We ran hybrid DFT (HSE06) on the (201) facet of TmN3O9 (P2_1/c) (top layer 2 O (out of 5 O), then O (out of TmNO2), NO (out of N2O), N (out of N2O), Tm (out of TmNO2), 2 O (out of 5 O), O, 3 O (out of 5 O), NO2 (out of TmNO2), NO (out of N2O), N (out of N2O), TmNO (out of TmNO2), 3 O (out of 5 O) and O, from the bulk band edges) (remark: 4f levels left out) and found that its surface EA is 3.66 eV.
We ran HSEsol on perovskite AlTi3C (under uniaxial strain of +0.75% in the [110] direction) and found that its calculated energy gap is 0.00 eV.
When HfNi4Al3 (P4/mmm) is calculated with DFT (r2SCAN), the 400–700 nm absorption cross section per volume of a sphere in water in the small-particle limit is 16 μm²/μm³ and the 700–1350 nm absorption cross section per volume of a sphere in water in the small-particle limit is 7.8 μm²/μm³.
We ran hybrid DFT (HSE06) on an As_Ge center in Sr2GeO4 (P2_1/c) and found that its ε(+1/−1) − Ev is 4.11 eV and its Ec − ε(+1/−1) is 1.42 eV.
We ran DFT (r2SCAN) on CuAg2YF8 (P-1) and found that its shortest Cu–F distance is 1.87 angstrom, its shortest Y–F distance is 2.21 angstrom and its shortest Ag–F distance is 2.23 angstrom.
We ran r²SCAN+U on monoclinic CoGeO3 (600 K) and found that its heat-carrier mean free path (median) is 29 nm, its median group velocity vg of the heat carriers is 3.3 km/s and its median relaxation time of heat-carrying phonons is 7.1 ps.
We ran DFT (r2SCAN) on Sr4Ba2Se3Te3 (C2/m) and found that its volume per atom is 36.2 A^3/atom.
When Cu2LaSiAs (I4mm) is calculated with AM05, the volume per atom is 17.1 A^3/atom.
We ran r²SCAN+rVV10 on KAs4O6Br (P6/mmm) (300 K) and found that its heat-carrier mean free path (median) is 4.9 nm, its median group velocity vg of the heat carriers is 4.0 km/s and its median relaxation time of heat-carrying phonons is 1.5 ps.
We ran HSE06 with spin-orbit coupling on Cu2ZnSiTeSe3 (P1) and found that its valley splitting Δv of the valence band edge at the HSE06 level is 0.000 meV and its HSE06 lowest direct band gap minus fundamental band gap, both including spin–orbit coupling is 0.00 eV.
When Ga4MnMgSe8 (P-4) is calculated with r²SCAN+rVV10, the Néel transition temperature is 14 K, the magnetic transition temperature (MFA) is 22 K, the paramagnetic Curie–Weiss temperature is -29 K and the spin-wave bandwidth is 2.6 meV.
When O on F's site in BaZnGaF7 (P21/c) (site 4e at 0.02 0.52 0.73) is calculated with r²SCAN with HSE06 band edges, the ε(+1/0) − Ev is 1.36 eV, the Ec − ε(+1/0) is 6.04 eV, the ε(0/−1) − Ev is 3.14 eV and the Ec − ε(0/−1) is 4.26 eV.
When Cd2BaP2 (P-3m1) is calculated with HSEsol, the magnetization M is 0.00 μ_B/atom.
When Rh3Th7 (P6_3mc) is calculated with BEEF-vdW, the E_f is -0.58 eV atom⁻¹. As measured, it has a formation enthalpy of -757.3 kJ/mol (hexagonal, 298 K).
When InBiSb2S6 (Cm) (at a pressure of 2 GPa) is calculated with vdW-DF3-opt1, the calculated energy gap is 0.63 eV.
We ran r²SCAN with HSE06 band edges on interstitial Ge in ilmenite-type MgGeO3 (R-3) (in the growth that favours it most) (remark: further charges may be stable) and found that its ΔEf(q = +4) with the Fermi energy at the VBM is -7.65 eV and its ΔEf(q = 0) with the Fermi energy at the VBM is 7.84 eV.
We ran MGGAC on Co3TaTi2 (Imma) and found that its D(E) averaged from about 0.4 eV below to about 0.4 eV above EF is 0.732 states/eV per atom.
We ran DFT (r2SCAN) on Al7Ni4Ca3 (C2/m) (remark: metallic, and in good metals electrons carry most of the heat) and found that its bulk-to-shear modulus ratio is 1.87, its vl is 6.18 km/s, its shear sound velocity is 3.45 km/s, its average sound speed v_avg is 3.84 km/s, its Debye characteristic temperature is 444 K and its minimal lattice thermal conductivity (k_min) is 1.1 W m-1 K-1.
When In3Pd12Nb (P4/mmm) is calculated with DFT (r2SCAN), the unscreened Drude plasma frequency ħω_p is 3.38 eV, the minimum unscreened plasma energy over polarizations is 2.16 eV, the quasi-static Q_LSPR (−ε1/ε2) at 633 nm is 0.31, the solar absorptance at zero transmittance is 37 %, the T_vis of a 10 nm film is 17 % and the hyperbolic bandwidth is 0.00 eV.
When delafossite CuEuO2 is calculated with DFT (r2SCAN), the Eu phonon band center is 128 cm-1, the Cu phonon band center is 161 cm-1 and the O phonon band center is 403 cm-1.
We ran DFT (PBEsol) on TaZnN2 (P4/mmm) (constrained to the MgTaN2 lattice) and found that its ab-plane ρ × λ is 10.41 10⁻¹⁶ Ω m² and its product of resistivity and electron mean free path along the c direction is 12.35 10⁻¹⁶ Ω m².
When Zn2Sr2O2TeS (P3m1) is calculated with DFT (r2SCAN) (remark: without LO-TO splitting), the highest optical phonon frequency at Γ is 598 cm-1.
We ran DFT (r2SCAN) on PdTl3Na3O8 (R-3m) and found that its mean Bader atomic volume of sodium is 8.2 Å^3, its mean Bader atomic volume of thallium is 16.6 Å^3, its mean Bader atomic volume of palladium is 11.0 Å^3 and its mean Bader atomic volume of oxygen is 14.8 Å^3.
We ran DFT (r2SCAN) on InPdY (P-62m) and found that its Δa/a (%) per 1% ΔV/V is 0.28 and its percentage change in lattice constant c for a volume change of 1% is 0.43.
When BaNiO3-type ZrBaSe3 is calculated with r²SCAN+rVV10, the volume per atom is 28.4 A^3/atom.
We ran r²SCAN+rVV10 on Sr2AgSb (Amm2) and found that its reflectance dip wavelength is 520 nm and its reflectance at the local minimum of the reflection spectrum is 31 %.
When C12H14MnN4O14 (P-1) is calculated with r²SCAN+U+rVV10 shifted to the HSE06 gap, the n(0) is 2.00, the clamped-ion dielectric permittivity ε(∞) is 3.99, the optical anisotropy Δn in the long-wavelength limit is 0.932, the birefringence at 589 nm is 0.770 and the direct absorption onset at α = 1 μm⁻¹ is 1.54 eV.
We ran r²SCAN+rVV10 with HSE06 band edges on a V_Te center in HgAg2GeTe2Se2 (C2) (remark: further charges may be stable) and found that its ε(+2/0) − Ev is 0.20 eV and its Ec − ε(+2/0) is 0.37 eV.
When the 119Sn Mössbauer spectrum of InSnP14 (Pnma) is calculated with DFT (r2SCAN), the isomer shift (IS) at the Sn site relative to CaSnO3 or SnO2 is 3.30 mm/s, the tin quadrupole splitting Δ is 1.55 mm/s, the electric field gradient Vzz at Sn is -18.6 ×10²¹ V/m² and the electric field gradient asymmetry η at the tin nucleus is 0.17.
We ran r²SCAN+U on KCoFeP2O8 (P2_1/c) and found that its K 3p orbital occupancy per atom is 6.0, its potassium 3p band centre (filled states only, valence band top at zero) is -11.76 eV, its Co 3d orbital occupancy per atom is 7.2, its cobalt 3d band centre (filled states only, valence band top at zero) is -2.47 eV, its Fe 3d orbital occupancy per atom is 5.6 and its iron 3d band centre (filled states only, valence band top at zero) is -6.23 eV.
We ran DFT (r2SCAN) on LaTiTaO6 (C2) (remark: signs depend on the cell's orientation) and found that its electro-optic tensor element r43 is -1.56 pm/V, its electro-optic tensor element r12 is -1.00 pm/V, its electro-optic tensor element r32 is -0.91 pm/V, its electro-optic tensor element r52 is 0.72 pm/V, its electro-optic tensor element r41 is 0.68 pm/V and its electro-optic tensor element r22 is 0.60 pm/V.
When RbNaAgP (P21/m) is calculated with r²SCAN+rVV10 shifted to the HSE06 gap, the n(0) is 2.63, the clamped-ion dielectric permittivity ε(∞) is 6.93, the refractive index at a wavelength of 589 nm is 3.41, the optical anisotropy Δn in the long-wavelength limit is 0.603, the birefringence at 589 nm is 1.280 and the direct absorption onset at α = 1 μm⁻¹ is 1.84 eV.